Simulation summary

BaCaAu2P2 (P-3m1, no. 164) was studied in r²SCAN, where its reflectance (450 nm) equals 40 %, its reflectance (550 nm) equals 42 %, its reflectance (633 nm) equals 39 % and its reflectance (650 nm) equals 39 %. Within r²SCAN+rVV10, BaCuSe2 (P4/nmm, no. 129) is found to have a reflectance (450 nm) of 17 %, a reflectance (550 nm) of 12 %, a reflectance (633 nm) of 19 % and a reflectance (650 nm) of 20 %. La3Ni2In7 (Cmmm, no. 65) was studied in r²SCAN, where its reflectance (450 nm) equals 51 %, its reflectance (550 nm) equals 53 %, its reflectance (633 nm) equals 53 % and its reflectance (650 nm) equals 53 %. Pt12GaSn3 (P4/mmm, no. 123) was studied in r²SCAN, where its reflectance (450 nm) equals 60 %, its reflectance (550 nm) equals 62 %, its reflectance (633 nm) equals 63 % and its reflectance (650 nm) equals 63 %. Ti5Ru6As (Immm, no. 71) was studied in r²SCAN, where its reflectance (450 nm) equals 60 %, its reflectance (550 nm) equals 57 %, its reflectance (633 nm) equals 57 % and its reflectance (650 nm) equals 58 %. Hf2ZrCo (Pnma, no. 62) was studied in r²SCAN, where its reflectance (450 nm) equals 55 %, its reflectance (550 nm) equals 55 %, its reflectance (633 nm) equals 56 % and its reflectance (650 nm) equals 57 %. Within r²SCAN, L12 Ni3Si is found to have a reflectance (450 nm) of 62 %, a reflectance (550 nm) of 69 %, a reflectance (633 nm) of 69 % and a reflectance (650 nm) of 70 %. Ti2Mn2RuIrSi2 (P-4m2) was studied in r²SCAN, where its reflectance (450 nm) equals 56 %, its reflectance (550 nm) equals 56 %, its reflectance (633 nm) equals 54 % and its reflectance (650 nm) equals 54 %. Within r²SCAN, Ba2InAl4Ge3 (P-4m2, no. 115) is found to have a reflectance (450 nm) of 57 %, a reflectance (550 nm) of 57 %, a reflectance (633 nm) of 56 % and a reflectance (650 nm) of 56 %. Within r²SCAN, Sr2Cu5Ge3 (Ibam, no. 72) is found to have a reflectance (450 nm) of 45 %, a reflectance (550 nm) of 57 %, a reflectance (633 nm) of 62 % and a reflectance (650 nm) of 62 %. Within r²SCAN, Ag4Te2Se (C2/m, no. 12) is found to have a reflectance (450 nm) of 35 %, a reflectance (550 nm) of 40 %, a reflectance (633 nm) of 41 % and a reflectance (650 nm) of 41 %. Within r²SCAN, Mg3Cu4Ge4 (Immm, no. 71) is found to have a reflectance (450 nm) of 52 %, a reflectance (550 nm) of 51 %, a reflectance (633 nm) of 51 % and a reflectance (650 nm) of 52 %. Sr3Mg4Pd4 (Immm, no. 71) was studied in r²SCAN, where its reflectance (450 nm) equals 53 %, its reflectance (550 nm) equals 60 %, its reflectance (633 nm) equals 65 % and its reflectance (650 nm) equals 66 %. YAgIn (P63/mmc) was studied in r²SCAN, where its reflectance (450 nm) equals 37 %, its reflectance (550 nm) equals 45 %, its reflectance (633 nm) equals 57 % and its reflectance (650 nm) equals 58 %. MoSb2S (C2/m, no. 12) was studied in r²SCAN, where its reflectance (450 nm) equals 49 %, its reflectance (550 nm) equals 48 %, its reflectance (633 nm) equals 47 % and its reflectance (650 nm) equals 46 %. Sc4SnGeC (Cmcm, no. 63) was studied in r²SCAN, where its reflectance (450 nm) equals 42 %, its reflectance (550 nm) equals 48 %, its reflectance (633 nm) equals 50 % and its reflectance (650 nm) equals 50 %. Within r²SCAN, Ta2Fe5SiB2 (P4/mbm, no. 127) is found to have a reflectance (450 nm) of 53 %, a reflectance (550 nm) of 53 %, a reflectance (633 nm) of 52 % and a reflectance (650 nm) of 52 %. TiP (P63/mmc, no. 194) was studied in r²SCAN, where its reflectance (450 nm) equals 44 %, its reflectance (550 nm) equals 48 %, its reflectance (633 nm) equals 53 % and its reflectance (650 nm) equals 54 %. Within r²SCAN, TiTaPd2 (P4/mmm, no. 123) is found to have a reflectance (450 nm) of 45 %, a reflectance (550 nm) of 56 %, a reflectance (633 nm) of 64 % and a reflectance (650 nm) of 65 %. Within r²SCAN, Pd3CuAl4 (R3, no. 146) is found to have a reflectance (450 nm) of 55 %, a reflectance (550 nm) of 46 %, a reflectance (633 nm) of 51 % and a reflectance (650 nm) of 52 %. BaLa2Mg2In2 (R-3m, no. 166) was studied in r²SCAN, where its reflectance (450 nm) equals 58 %, its reflectance (550 nm) equals 58 %, its reflectance (633 nm) equals 59 % and its reflectance (650 nm) equals 58 %. Within r²SCAN, CaMgNi (P-62m, no. 189) is found to have a reflectance (450 nm) of 67 %, a reflectance (550 nm) of 67 %, a reflectance (633 nm) of 66 % and a reflectance (650 nm) of 66 %. Within r²SCAN, La6SnGe (P4/mmm, no. 123) is found to have a reflectance (450 nm) of 53 %, a reflectance (550 nm) of 61 %, a reflectance (633 nm) of 61 % and a reflectance (650 nm) of 60 %. Hf2InAl (P4/mmm, no. 123) was studied in r²SCAN, where its reflectance (450 nm) equals 45 %, its reflectance (550 nm) equals 49 %, its reflectance (633 nm) equals 47 % and its reflectance (650 nm) equals 47 %. Within r²SCAN, Zr4NiPd (P4/mcc) is found to have a reflectance (450 nm) of 53 %, a reflectance (550 nm) of 59 %, a reflectance (633 nm) of 64 % and a reflectance (650 nm) of 64 %. Within r²SCAN, Mg3RuRh2Sn3 (P-62m, no. 189) is found to have a reflectance (450 nm) of 36 %, a reflectance (550 nm) of 54 %, a reflectance (633 nm) of 54 % and a reflectance (650 nm) of 54 %. Zr3PdO (Cmcm) was studied in r²SCAN, where its reflectance (450 nm) equals 54 %, its reflectance (550 nm) equals 58 %, its reflectance (633 nm) equals 58 % and its reflectance (650 nm) equals 58 %. Within r²SCAN, Sc4Co3Zn (P4/mmm, no. 123) is found to have a reflectance (450 nm) of 46 %, a reflectance (550 nm) of 43 %, a reflectance (633 nm) of 42 % and a reflectance (650 nm) of 43 %. Within r²SCAN, LaIr3Si2 (Imma, no. 74) is found to have a reflectance (450 nm) of 49 %, a reflectance (550 nm) of 50 %, a reflectance (633 nm) of 47 % and a reflectance (650 nm) of 47 %. Within r²SCAN, DyPt4In4 (P63/mmc) is found to have a reflectance (450 nm) of 43 %, a reflectance (550 nm) of 51 %, a reflectance (633 nm) of 60 % and a reflectance (650 nm) of 60 %. Co2TiIn (Fm-3m, no. 225) was studied in r²SCAN, where its reflectance (450 nm) equals 54 %, its reflectance (550 nm) equals 49 %, its reflectance (633 nm) equals 51 % and its reflectance (650 nm) equals 50 %. Ag4InP10 (R3m, no. 160) was studied in r²SCAN, where its reflectance (450 nm) equals 35 %, its reflectance (550 nm) equals 34 %, its reflectance (633 nm) equals 34 % and its reflectance (650 nm) equals 34 %.